| compound | symmetry | case | method | work function [eV] |
|---|---|---|---|---|
| rhombohedral ScSnO2 | R-3m | (01-18) slab | r2SCAN meta-GGA | 3.85 |
| orthorhombic Sr5In2Bi6 | Pbam | (120) slab, top layer a half layer of Sr, then SrBi | r²SCAN+rVV10 | 3.52 |
| orthorhombic TmLuOs | Pnma | (010) slab | r2SCAN meta-GGA | 3.15 |
| orthorhombic TaIr2Ge2 | Pnnm | (010) slab, top layer Ge, then Ir | r2SCAN meta-GGA | 4.82 |